Calculated properties

According to DFT-PBE, MgLi₂Ge (F4̄3m) has a volume of the unit cell of 268.2 Å³, a number of formula units Z of 4 and a volume per atom of 16.76 Å³. According to B1WC, ZnHg₃S₂Se₂ (Cmm2) has a volume of the unit cell of 402.8 Å³, a number of formula units Z of 2 and a volume per atom of 25.17 Å³. According to HSE06+D3, C₂H₈Cl₂N₄Te₂Zn (P1̄) has a conventional cell volume (Z = 2) of 615.3 Å³. According to DFT-r2SCAN, Ni₂MoSi₃ (R3m) has a unit cell volume (hexagonal axes, Z = 3) of 245.2 Å³. At the DFT-PBEsol level, CoHf₁₅ (Cmmm) shows a unit cell volume of 661.1 Å³ and a number of formula units Z of 2. At the DFT-HSE06 level, Mo₃NbSc₂ (R3̄m) shows a cell volume V (hexagonal axes, Z = 3) of 332.5 Å³. According to DFT-PBEsol, rock-salt InP (Fm-3m) has a volume of the unit cell of 162.4 Å³ and a number of formula units Z of 4. At the rev-vdW-DF2 level, CuMo₂Al₃ (P4/mmm) shows a volume of the conventional unit cell (Z = 1) of 90.27 Å³. According to PBE+D3(BJ), VSnSe4 (P-3m1) has a conventional cell volume (Z = 1) of 134.3 Å³. At the SevenNet-l3i5 (machine-learned potential) level, ordered In₀.₅Ga₀.₅N (P3m1) shows a conventional cell volume (4 atoms) of 55.52 Å³ and a volume per atom of 13.88 Å³. At the r²SCAN+D3(BJ) level, ordered NiTe₀.₅Se₁.₅ (R3̄m) shows a cell volume (hexagonal axes) of 726.1 Å³ and a number of atoms in the cell of 36. According to r²SCAN+rVV10, CaLi₂Ge₂ (I4/mmm) has a cell volume V (Z = 2) of 198.4 Å³. According to DFT-r2SCAN, AuAgY (Cmcm) has a unit cell volume (12 atoms) of 252.5 Å³ and a volume per atom of 21.04 Å³. At the DFT-r2SCAN level, GaAl₂Sb₃ (R3) shows a cell volume (hexagonal axes, Z = 6) of 1053 Å³. At the DFT-r2SCAN level, anhydrite (calcium sulphate) (Cmcm) shows a conventional cell volume (24 atoms) of 304.5 Å³. At the DFT-r2SCAN level, Ta3V (Immm) shows a volume of the unit cell (Z = 2) of 137.1 Å³. According to SCAN+rVV10, Li2TaNbSe6 (R3) (remark: doubtful: the cell isn't fully relaxed) has a conventional cell volume (hexagonal axes) of 656.7 Å³ and a number of formula units Z of 3. According to DFT-r2SCAN, Cd₃HgS₃Se (P3m1) has a cell volume V of 211.8 Å³ and a number of formula units Z of 1. According to DFT-r2SCAN, PdNd₂O₄ (I4/mmm) has a unit cell volume of 198.5 Å³ and a number of formula units Z of 2. At the DFT-PBEsol level, W₅VTa₄ (P4/mmm) shows a unit cell volume (10 atoms) of 160.6 Å³. At the DFT-HSE06 level, Cu₂ThAs₂ (P3̄m1) shows a conventional cell volume of 99.90 Å³ and a number of formula units Z of 1. According to DFT-r2SCAN, SnInSbO₆ (P4₂nm) has a unit-cell volume of 218.9 Å³ and a number of formula units Z of 2. At the DFT-PBE level, WNbB₂ (Amm2) shows a conventional cell volume of 87.44 Å³ and a number of atoms in the cell of 8. At the DFT-PBE level, Rb4ZnSb2 (R-3m) shows a cell volume V (hexagonal axes) of 1028 Å³ and a number of formula units Z of 3. At the DFT-r2SCAN level, Cr₇Rb₃O₁₂ (C2/m) shows a cell volume V (Z = 2) of 526.2 Å³. According to DFT-PBE, NiPtGeSi (Pm) has a volume of the unit cell (8 atoms) of 116.5 Å³. At the BEEF-vdW level, Au4Ag2Cd3 (C2/m) shows a cell volume of 360.9 Å³, a number of atoms in the cell of 18 and a volume per atom of 20.05 Å³. At the DFT-r2SCAN level, Rb₂ClF₆ (I4/mmm) shows a volume of the conventional unit cell (18 atoms) of 316.1 Å³. At the SevenNet-l3i5 (machine-learned potential) level, CuNa₂LiSe₂ (P6̄m2) shows a unit cell volume of 121.6 Å³ and a number of formula units Z of 1. According to r²SCAN+rVV10, Tl3BeF5 (Fm-3m) has a unit cell volume (Z = 8) of 1310 Å³ and a volume per atom of 18.19 Å³. At the PET-OMat-S (machine-learned potential) level, Cr₂Nb₃ (P4/mmm) shows a volume of the conventional unit cell (10 atoms) of 156.3 Å³. According to DFT-r2SCAN, Cu₂NiCoLa₂Si₄ (P4mm) has a conventional cell volume (10 atoms) of 164.6 Å³.